With PBEsol+DMFT, we obtain for Rh2ZnGe (space group P4/mmm, #123) a long-time d-shell moment in the paramagnet (maximum over sites) of 0.040 μ_B, a largest unscreened (instantaneous) d-shell local moment of 1.129 μ_B and a m*/m_band of 1.090.
With PBEsol+DMFT, we obtain for YMn2Sn2 (space group Fmmm, #69) a long-time d-shell moment in the paramagnet (maximum over sites) of 3.556 μ_B and a largest unscreened (instantaneous) d-shell local moment of 3.692 μ_B.
Calculations on CoAgCuAl5 (space group P3m1, #156) with PBEsol+DMFT yield a long-time d-shell moment in the paramagnet (maximum over sites) of 0.064 μ_B, a largest unscreened (instantaneous) d-shell local moment of 1.296 μ_B and a m*/m_band of 1.087.
With PBEsol+DMFT, we obtain for Ta2V2Si4Sb3P (space group I4mm) a long-time d-shell moment in the paramagnet (maximum over sites) of 0.135 μ_B, a largest unscreened (instantaneous) d-shell local moment of 1.825 μ_B and a m*/m_band of 1.133.
Calculations on FeRh4In5 (space group P4/mmm) (on the lattice of FeCo4In5) with PBEsol+DMFT yield a long-time d-shell moment in the paramagnet (maximum over sites) of 0.987 μ_B, a largest unscreened (instantaneous) d-shell local moment of 1.911 μ_B and a m*/m_band of 1.741.
With PBEsol+DMFT, we obtain for Rh2Ni2AsP (space group P4mm, #99) a long-time d-shell moment in the paramagnet (maximum over sites) of 0.026 μ_B, a largest unscreened (instantaneous) d-shell local moment of 1.193 μ_B and a m*/m_band of 1.166.
With PBEsol+DMFT, we obtain for CaRhZn2 (space group R3m, #160) (on the lattice of CaAgZn2) a long-time d-shell moment in the paramagnet (maximum over sites) of 0.040 μ_B, a largest unscreened (instantaneous) d-shell local moment of 0.944 μ_B and a m*/m_band of 1.037.
With PBEsol+DMFT, we obtain for Ge2MnTe4 (space group R-3m, #166) (+1.5% biaxial strain in the (0001) plane) a long-time d-shell moment in the paramagnet (maximum over sites) of 3.661 μ_B and a largest unscreened (instantaneous) d-shell local moment of 3.803 μ_B.
Calculations on Co2Au10In3Sn (space group Cm) with PBEsol+DMFT yield a long-time d-shell moment in the paramagnet (maximum over sites) of 1.113 μ_B, a largest unscreened (instantaneous) d-shell local moment of 1.651 μ_B and a m*/m_band of 2.441.
Calculations on VSTe (space group R-3m) with PBEsol+DMFT yield a long-time d-shell moment in the paramagnet (maximum over sites) of 0.887 μ_B, a largest unscreened (instantaneous) d-shell local moment of 2.036 μ_B and a m*/m_band of 1.887.
Calculations on Co2AgNi5 (space group P2, #3) (+0.75% biaxial strain in the (001) plane) with PBEsol+DMFT yield a long-time d-shell moment in the paramagnet (maximum over sites) of 1.378 μ_B, a largest unscreened (instantaneous) d-shell local moment of 1.788 μ_B and a m*/m_band of 3.175.
Calculations on a (100)-oriented IrRhCo2 surface (space group I-4m2, #119) (5.4 Å film) with PBEsol+DMFT yield a long-time d-shell moment in the paramagnet (maximum over sites) of 1.351 μ_B, a largest unscreened (instantaneous) d-shell local moment of 1.834 μ_B and a m*/m_band of 2.633.
With PBEsol+DMFT, we obtain for V2Al5Fe (space group Cmmm, #65) a long-time d-shell moment in the paramagnet (maximum over sites) of 2.175 μ_B and a largest unscreened (instantaneous) d-shell local moment of 2.495 μ_B.
Calculations on TiTaNb (space group P3m1, #156) with PBEsol+DMFT yield a long-time d-shell moment in the paramagnet (maximum over sites) of 0.183 μ_B, a largest unscreened (instantaneous) d-shell local moment of 1.744 μ_B and a m*/m_band of 1.114.
With PBEsol+DMFT, we obtain for Mn5Co (space group Cmmm) a long-time d-shell moment in the paramagnet (maximum over sites) of 0.829 μ_B, a largest unscreened (instantaneous) d-shell local moment of 2.213 μ_B and a m*/m_band of 1.983.
With PBEsol+DMFT, we obtain for RuCo2NiSi2 (space group P3m1, #156) a long-time d-shell moment in the paramagnet (maximum over sites) of 0.227 μ_B, a largest unscreened (instantaneous) d-shell local moment of 1.399 μ_B and a m*/m_band of 1.558.